At the r²SCAN+rVV10 level, Ra$_2$MgMoO$_6$ [P$\bar{3}$m1, No. 164] shows a unit cell volume (Z = 1) of 152.8 Å³. According to PBEsol, Ta$_2$Nb$_3$P$_5$ [R$\bar{3}$m, No. 166] has a unit cell volume (hexagonal axes) of 474.0 Å³ and a number of formula units Z of 3. According to HSE06+D3, Te$_2$SO$_7$ [Pmn2$_1$, No. 31] has a unit cell volume (Z = 2) of 282.8 Å³. According to vdW-DF3-opt1, Hg$_2$SbI$_2$ [P$\bar{1}$, No. 2] has a unit cell volume (10 atoms) of 347.9 Å³. According to r²SCAN, bcc Ta has a unit cell volume of 36.21 Å³, a number of atoms in the cell of 2 and a volume per atom of 18.11 Å³. At the GFN1-xTB (tight binding) level, MoSSe [Cm, No. 8] (remark: doubtful: it relaxed to a cell whose proportions differ from the given one's by over 8%) shows a unit cell volume of 457.1 Å³ and a number of formula units Z of 8. At the r²SCAN+rVV10 level, WMo$_2$O$_8$ [P$\bar{3}$m1, No. 164] shows a unit cell volume of 165.7 Å³, a number of atoms in the cell of 11 and a volume per atom of 15.07 Å³. According to r²SCAN, Zr$_2$Ni$_3$RhSi$_4$ [P$\bar{4}$m2, No. 115] has a unit cell volume (Z = 1) of 139.1 Å³. At the PET-OMAD-S (machine-learned potential) level, SrCd$_3$O$_4$ [Pm$\bar{3}$m, No. 221] shows a unit cell volume (8 atoms) of 111.0 Å³. According to r²SCAN, La2Rh5B4 [Fmmm] has a unit cell volume of 627.4 Å³ and a number of formula units Z of 4. According to PBEsol, HfTaZn$_2$ [P4/mmm, No. 123] has a unit cell volume of 65.27 Å³ and a number of atoms in the cell of 4. At the MACE-MPA-0 (machine-learned potential) level, Ni$_2$Zn$_3$Si [Fd$\bar{3}$m, No. 227] shows a unit cell volume of 1230 Å³ and a number of formula units Z of 16. At the r²SCAN level, AlHTe [R$\bar{3}$, No. 148] shows a unit cell volume (hexagonal axes, 54 atoms) of 1325 Å³. At the r²SCAN+D3(BJ) level, TiWS2Te2 [P3m1] shows a unit cell volume of 133.1 Å³, a number of formula units Z of 1 and a volume per atom of 22.18 Å³. At the r²SCAN level, Mn$_3$Ni [P6$_3$/mmc, No. 194] shows a unit cell volume (8 atoms) of 103.8 Å³. At the SevenNet-0 (machine-learned potential) level, Heusler FeCo$_2$Ge [Fm$\bar{3}$m, No. 225] shows a unit cell volume of 188.5 Å³ and a number of atoms in the cell of 16. According to BLYP, La2NAs [P3m1] has a unit cell volume of 124.6 Å³ and a number of formula units Z of 1. According to PET-OMat-S (machine-learned potential), calcite-type AlBO3 [R-3c] has a unit cell volume (hexagonal axes, 30 atoms) of 244.2 Å³ and a volume per atom of 8.140 Å³. According to MACE-MPA-0 (machine-learned potential), fluorite-type PtSn$_2$ has a unit cell volume of 282.3 Å³ and a number of formula units Z of 4. At the SevenNet-l3i5 (machine-learned potential) level, Ca3NbO4 [Pm-3m] shows a unit cell volume of 105.9 Å³, a number of atoms in the cell of 8 and a volume per atom of 13.23 Å³. According to PBEsol, ZnInGa [P$\bar{1}$, No. 2] has a unit cell volume (6 atoms) of 115.8 Å³. According to r²SCAN, CsAgZrSeS$_2$ [P2$_1$/m, No. 11] has a unit cell volume of 325.8 Å³ and a number of formula units Z of 2. According to r²SCAN, ZrCu3As2 [P-3m1] has a unit cell volume of 91.02 Å³ and a number of formula units Z of 1. At the PBE level, Li2Be2SiS [P4mm] shows a unit cell volume (6 atoms) of 81.73 Å³. According to r²SCAN, Au$_2$Cd$_3$In [Pmc2$_1$, No. 26] has a unit cell volume of 253.4 Å³ and a number of atoms in the cell of 12. According to r²SCAN, Nb$_2$GaC MAX phase has a unit cell volume of 115.7 Å³ and a number of formula units Z of 2. According to PBEsol, Ba3Bi2TeO9 [P-3c1] has a unit cell volume of 487.5 Å³, a number of atoms in the cell of 30 and a volume per atom of 16.25 Å³. At the AM05 level, FeSi-type PtAl shows a unit cell volume of 114.8 Å³ and a number of atoms in the cell of 8. According to PBE, CoCu$_2$Al [R3m, No. 160] has a unit cell volume (hexagonal axes, Z = 3) of 148.5 Å³. According to r²SCAN, Hf4InC2Te [P-6m2] has a unit cell volume of 140.6 Å³ and a number of atoms in the cell of 8. At the PET-MAD-S 1.6 (machine-learned potential) level, Y$_5$Zr$_3$N$_8$ [R$\bar{3}$m, No. 166] shows a unit cell volume (hexagonal axes, Z = 3) of 652.7 Å³ and a volume per atom of 13.60 Å³. At the rVV10 level, Ga$_3$SeS$_2$ [Cm, No. 8] shows a unit cell volume of 566.1 Å³ and a number of atoms in the cell of 24.